Compound & Space group & Functional & Result \\
\hline
Mg3ZrCo8 & R3m & DFT (r2SCAN) & number of 4d electrons per zirconium atom in filled states 3.4; E_F-referenced center of mass of the occupied Zr 4d partial DOS -2.60 eV; number of 3d electrons per cobalt atom in filled states 7.8; E_F-referenced center of mass of the occupied Co 3d partial DOS -2.71 eV \\
Ni₈Pd₂Cu & P1̄ & DFT (r2SCAN) & number of 3d electrons per nickel atom in filled states 8.8; E_F-referenced center of mass of the occupied Ni 3d partial DOS -2.15 eV; number of 4d electrons per palladium atom in filled states 9.3; E_F-referenced center of mass of the occupied Pd 4d partial DOS -3.62 eV; number of 3d electrons per copper atom in filled states 9.7; E_F-referenced center of mass of the occupied Cu 3d partial DOS -2.89 eV \\
CuNi₅S₈ & F4̄3m & DFT (r2SCAN) & number of 3d electrons per copper atom in filled states 9.6; E_F-referenced center of mass of the occupied Cu 3d partial DOS -3.07 eV; number of 3d electrons per nickel atom in filled states 8.5; E_F-referenced center of mass of the occupied Ni 3d partial DOS -2.91 eV; number of 3p electrons per sulfur atom in filled states 4.6; E_F-referenced center of mass of the occupied S 3p partial DOS -4.31 eV \\
CoFe₅(PO₄)₆ & R3 & r2SCAN+U & number of 2p electrons per oxygen atom in filled states 5.1; occupied O 2p band centre relative to the VBM -2.96 eV \\
Hf2TaRu5B2 & P4/mbm & DFT (r2SCAN) & number of 5d electrons per hafnium atom in filled states 2.8; E_F-referenced center of mass of the occupied Hf 5d partial DOS -2.63 eV; number of 5d electrons per tantalum atom in filled states 3.7; E_F-referenced center of mass of the occupied Ta 5d partial DOS -2.93 eV; number of 4d electrons per ruthenium atom in filled states 7.3; E_F-referenced center of mass of the occupied Ru 4d partial DOS -2.70 eV \\
Ni₆SnSb & Pmm2 & DFT (r2SCAN) & number of 3d electrons per nickel atom in filled states 9.0; E_F-referenced center of mass of the occupied Ni 3d partial DOS -1.86 eV; number of 5s electrons per tin atom in filled states 1.4; E_F-referenced center of mass of the occupied Sn 5s partial DOS -8.92 eV; number of 5p electrons per tin atom in filled states 3.1; E_F-referenced center of mass of the occupied Sn 5p partial DOS -4.48 eV \\
Cu₃AsSe₂S₂ & C2 & DFT (r2SCAN) & number of 3d electrons per copper atom in filled states 9.7; E_F-referenced center of mass of the occupied Cu 3d partial DOS -2.41 eV; number of 4s electrons per arsenic atom in filled states 1.6; E_F-referenced center of mass of the occupied As 4s partial DOS -12.72 eV; number of 4p electrons per arsenic atom in filled states 2.8; number of 4p electrons per selenium atom in filled states 4.6 \\
Pd7O8 & Pm-3 & DFT (r2SCAN) & number of 4d electrons per palladium atom in filled states 8.4; E_F-referenced center of mass of the occupied Pd 4d partial DOS -3.05 eV; number of 2p electrons per oxygen atom in filled states 4.9; E_F-referenced center of mass of the occupied O 2p partial DOS -4.72 eV \\
ZrTi₂Ir₂In₃ & Amm2 & DFT (r2SCAN) & number of 5s electrons per indium atom in filled states 1.1; E_F-referenced center of mass of the occupied In 5s partial DOS -6.38 eV; number of 5p electrons per indium atom in filled states 2.3; E_F-referenced center of mass of the occupied In 5p partial DOS -3.40 eV \\
Mg₃N₂ & Ia3̄ & DFT (r2SCAN) & number of 2p electrons per nitrogen atom in filled states 5.1; occupied N 2p band centre relative to the VBM -1.39 eV \\
Ba₆SbPo₂I₃ & C2/m & r2SCAN+rVV10 & number of 6p electrons per polonium atom in filled states 5.4; E_F-referenced center of mass of the occupied Po 6p partial DOS -3.38 eV; number of 5p electrons per iodine atom in filled states 5.7; E_F-referenced center of mass of the occupied I 5p partial DOS -5.55 eV \\
MgV2I6 & C2/m & r2SCAN+U+rVV10 & number of 3d electrons per vanadium atom in filled states 3.7; occupied V 3d band centre relative to the VBM -0.76 eV; number of 5p electrons per iodine atom in filled states 5.5; occupied I 5p band centre relative to the VBM -2.40 eV \\